Computed values

Within r²SCAN, Ir2In2B (space group Immm) is found to have an interband part of Im ε(ω) at a photon energy of 3 eV of 8.3 and an interband part of Im ε(ω) at a photon energy of 5 eV of 11.
Within r²SCAN, AgPd5Ge (space group P4/mmm) is found to have an interband part of Im ε(ω) at a photon energy of 0.5 eV of 41, an interband part of Im ε(ω) at a photon energy of 0.75 eV of 41, an interband part of Im ε(ω) at a photon energy of 1 eV of 33, an interband part of Im ε(ω) at a photon energy of 1.25 eV of 29, an interband part of Im ε(ω) at a photon energy of 1.5 eV of 25 and an interband part of Im ε(ω) at a photon energy of 2 eV of 17.
Al9Ir2Y (space group I4_1/amd) was studied in r²SCAN, where its interband part of Im ε(ω) at a photon energy of 0.5 eV equals 92, its interband part of Im ε(ω) at a photon energy of 0.75 eV equals 60, its interband part of Im ε(ω) at a photon energy of 1 eV equals 39, its interband part of Im ε(ω) at a photon energy of 1.25 eV equals 31, its interband part of Im ε(ω) at a photon energy of 1.5 eV equals 28 and its interband part of Im ε(ω) at a photon energy of 2 eV equals 29.
Within r²SCAN, CuPdBa2P2 (space group P-6m2) is found to have an interband part of Im ε(ω) at a photon energy of 3 eV of 7.1 and an interband part of Im ε(ω) at a photon energy of 5 eV of 7.3.
Rh3Se8 (space group R-3) was studied in r²SCAN, where its interband part of Im ε(ω) at a photon energy of 3 eV equals 17 and its interband part of Im ε(ω) at a photon energy of 5 eV equals 8.0.
Within r²SCAN+rVV10, MoW2NbS8 (space group Pmm2) is found to have an interband part of Im ε(ω) at a photon energy of 0.5 eV of 7.1, an interband part of Im ε(ω) at a photon energy of 0.75 eV of 5.9, an interband part of Im ε(ω) at a photon energy of 1 eV of 1.6, an interband part of Im ε(ω) at a photon energy of 1.25 eV of 0.64, an interband part of Im ε(ω) at a photon energy of 1.5 eV of 0.35 and an interband part of Im ε(ω) at a photon energy of 2 eV of 3.1.
Within r²SCAN+rVV10, AuY4Te2Se (space group P2/m) is found to have an interband part of Im ε(ω) at a photon energy of 0.5 eV of 34, an interband part of Im ε(ω) at a photon energy of 0.75 eV of 28, an interband part of Im ε(ω) at a photon energy of 1 eV of 19, an interband part of Im ε(ω) at a photon energy of 1.25 eV of 12, an interband part of Im ε(ω) at a photon energy of 1.5 eV of 9.7 and an interband part of Im ε(ω) at a photon energy of 2 eV of 7.1.
RhRu5Ta6 (space group C2/m) was studied in r²SCAN, where its interband part of Im ε(ω) at a photon energy of 3 eV equals 25 and its interband part of Im ε(ω) at a photon energy of 5 eV equals 16.